First-principles data

vacancy-ordered double perovskite cesium chloroplatinate / LDA / unit cell volume 960.2 Å³ / number of atoms in the cell 36
cinnabar (HgS) in P3221 / rev-vdW-DF2 / unit cell volume 144.9 Å³ / number of atoms in the cell 6
trigonal Zr3TiBi2P2 in P3m1 / r2SCAN-L / unit cell volume 170.3 Å³ / number of formula units Z 1
monoclinic Na3NO4 (sodium orthonitrate) in P2_1 / r²SCAN / unit cell volume 175.4 Å³ / number of formula units Z 2
rhombohedral Mg2BeZnTe4 in R3m / LDA / unit cell volume (hexagonal axes, 24 atoms) 687.0 Å³ / volume per atom 28.63 Å³
Ba3Er2P4S16 in Pbcn / revPBE / unit cell volume (Z = 4) 2710 Å³
tetragonal Ca2TeSe in P4/mmm / GGA-PBEsol / unit cell volume (4 atoms) 113.3 Å³ / volume per atom 28.33 Å³
CuMnO2 in P-1 / r²SCAN / unit cell volume 45.89 Å³ / number of atoms in the cell 4
tetragonal Mg3Rh2Cu in P4/mmm / PET-OMAD-S (machine-learned potential) / unit cell volume (Z = 1) 88.45 Å³ / volume per atom 14.74 Å³
tetragonal AgCuIn in I4/mmm / MS-PBEl / unit cell volume 214.2 Å³ / number of formula units Z 4
AlGaSb2 in P3m1 / GGA-PBEsol / unit cell volume 115.7 Å³ / number of atoms in the cell 4
kyanite (Al2SiO5) / PET-OMat-S+D3(BJ) (machine-learned potential) / unit cell volume 296.9 Å³ / number of atoms in the cell 32
trigonal C6H16ClN in P31c / r2SCAN+rVV10 / unit cell volume (Z = 2) 397.0 Å³
tetragonal FeCoN2 in P-4m2 / LDA / unit cell volume (Z = 1) 36.02 Å³
rock-salt strontium sulfide / revPBE+D3(BJ) / unit cell volume (8 atoms) 214.3 Å³
trigonal TaNbZr2Se6Te2 in P3m1 / rVV10 / unit cell volume 614.0 Å³ / number of formula units Z 2
K2SnSe2S in C2/m / r2SCAN+rVV10 / unit cell volume 773.0 Å³ / number of formula units Z 4 / volume per atom 32.21 Å³
tetragonal LaIn6 in P4/nbm / PET-OMat-S (machine-learned potential) / unit cell volume 393.6 Å³ / number of formula units Z 2
PtCu3 in Pm-3m / MS2 / unit cell volume 49.14 Å³ / number of formula units Z 1
tetragonal CdSnSb2 in I-42d / sX-LDA / unit cell volume (16 atoms) 534.7 Å³
Lu2AsTe in P63/mmc / MS0 / unit cell volume (8 atoms) 197.2 Å³
monoclinic BeZn4Se2Te3 in Cm / GGA-PBEsol / unit cell volume (Z = 2) 487.1 Å³
Cu (copper) / GGA-PBE / unit cell volume 47.91 Å³ / number of atoms in the cell 4
NbWMo2S8 in Pmm2 / PBE+D3(BJ) / unit cell volume 210.5 Å³ / number of formula units Z 1
ε-ditungsten carbide / r²SCAN / unit cell volume (9 atoms) 112.2 Å³ / volume per atom 12.47 Å³
La2CoAlO6 in P4/mmm / PET-OMat-S (machine-learned potential) / unit cell volume 110.9 Å³ / number of atoms in the cell 10
xenotime yttrium phosphate in I4_1/amd / GGA-PBE / unit cell volume 293.8 Å³ / number of atoms in the cell 24
triclinic RbTiSn2Cl8 in P-1 / r2SCAN+U+rVV10 / unit cell volume 331.9 Å³ / number of atoms in the cell 12
hexagonal InGaSe2 in P6_3mc / PBE+D3(BJ) / unit cell volume 215.3 Å³ / number of formula units Z 2
two-layer pseudowollastonite (calcium metasilicate) / rigid-ion Morse (force field) / unit cell volume (Z = 12) 807.2 Å³
orthorhombic Bi2Se3 (bismuth(III) selenide) in Pnma / GFN1-xTB (tight binding) / unit cell volume 502.9 Å³ / number of formula units Z 4
SrNi2Ge2 in I4/mmm / PET-OMat-S (machine-learned potential) / unit cell volume 180.8 Å³ / number of atoms in the cell 10 / volume per atom 18.08 Å³